DFT results

- orthorhombic GdPdZn in #62: r²SCAN cell volume 237.0 Å³, number of atoms in the cell 12, volume per atom 19.75 Å³